First-principles data

Formula, Space group, Theory, Remark, Result
Mg-Pd-Au compound MgPdAu6, "I4/mmm, No. 139", TPSS, -, unit cell volume 272.5 Å³; number of atoms in the cell 16
CuSbSe, "C2/m, No. 12", r2SCAN+rVV10, -, unit cell volume (12 atoms) 297.1 Å³
potassium thallium chloride (KTlCl2), "R-3m, No. 166", r²SCAN, -, unit cell volume (hexagonal axes) 386.3 Å³; number of formula units Z 3
Fe-Co-Pd compound Fe4Co3Pd, "P4/mmm, No. 123", EAM (force field), doubtful: it relaxed to a cell whose proportions differ from the given one's by over 8%, unit cell volume 94.36 Å³; number of formula units Z 1
MoSeI, "F-43m, No. 216", r2SCAN+rVV10, -, unit cell volume 1168 Å³; number of atoms in the cell 48
double perovskite Ba2YTaO6, "Fm-3m, No. 225", B3LYP, -, unit cell volume (Z = 4) 619.2 Å³; volume per atom 15.48 Å³
thallium silver cadmium selenide (TlAg5CdSe4), "Cm, No. 8", r2SCAN+rVV10, -, unit cell volume 506.0 Å³; number of formula units Z 2
Sc3GeN, "P4/mbm, No. 127", PBEsol, -, unit cell volume (Z = 2) 160.7 Å³
nickel phosphide (Ni11P4), "P1, No. 1", r²SCAN, -, unit cell volume 169.3 Å³; number of atoms in the cell 15; volume per atom 11.29 Å³
rock-salt LaTe, -, SCAN, -, unit cell volume 271.7 Å³; number of formula units Z 4
iron cobalt nitride (Fe6Co2N), "I4/mmm, No. 139", r²SCAN, -, unit cell volume 201.0 Å³; number of atoms in the cell 18
silver gallium antimonide (Ag6GaSb), "Pmm2, No. 25", PET-OMAD-S (machine-learned potential), -, unit cell volume 140.2 Å³; number of formula units Z 1
hemimorphite (Zn4Si2O7(OH)2·H2O), -, revPBE+D3, -, unit cell volume (40 atoms) 469.6 Å³
rock-salt LaP, Fm-3m, PBE, -, unit cell volume (8 atoms) 221.4 Å³
Sr2GaAl, R3m, optB88-vdW, -, unit cell volume (hexagonal axes) 421.9 Å³; number of formula units Z 3
Heusler TiRu2Sn, -, LDA, -, unit cell volume (Z = 4) 235.5 Å³
sodium cobalt oxide (Na4CoO4), "Cmcm, No. 63", r2SCAN+U, -, unit cell volume 491.8 Å³; number of formula units Z 4
FeCoNi2, F-43m, EAM (force field), -, unit cell volume (16 atoms) 180.9 Å³
LaSc(BO3)2, "R-3c, No. 167", r²SCAN, -, "unit cell volume (hexagonal axes, 60 atoms) 708.6 Å³"
LiBeAs, P63mc, PBEsol, -, unit cell volume 78.78 Å³; number of atoms in the cell 6
CH8BN, "Pnma, No. 62", r2SCAN+rVV10, -, unit cell volume 334.8 Å³; number of formula units Z 4
La-Rh-Zn compound La3Rh7Zn2, "R-3m, No. 166", r²SCAN, -, unit cell volume (hexagonal axes) 645.1 Å³; number of formula units Z 3
VO(PO4), "P4/nmm, No. 129", r2SCAN+rVV10, -, unit cell volume 158.1 Å³; number of formula units Z 2
SnSi5C6, "P3m1, No. 156", r2SCAN+D3(BJ), -, unit cell volume (12 atoms) 133.5 Å³; volume per atom 11.12 Å³
Ag-Pt compound Ag2Pt5, "I4/mmm, No. 139", r²SCAN, -, unit cell volume (Z = 2) 220.7 Å³
Cs2ZnHfTe4, I-42m, PBE, -, unit cell volume (16 atoms) 636.3 Å³; volume per atom 39.77 Å³
Li2FeOSe, "I4/mmm, No. 139", r²SCAN, -, unit cell volume (Z = 8) 504.0 Å³
chromium zirconium selenide (Cr4ZrSe8), "P-3m1, No. 164", PBEsol, -, unit cell volume (13 atoms) 252.5 Å³
Ca2MgSbAs, Cmc21, r2SCAN+rVV10, -, unit cell volume 552.2 Å³; number of atoms in the cell 20
RhZr7Ge8O32, "I-4, No. 82", r²SCAN, -, unit cell volume 1003 Å³; number of atoms in the cell 96
potassium tungsten oxide (K4W4O13), "P4/mmm, No. 123", r²SCAN, -, unit cell volume (Z = 1) 277.8 Å³
iridium platinum silicide (IrPtSi2), "Pmn2_1, No. 31", PBEsol, -, unit cell volume (8 atoms) 115.4 Å³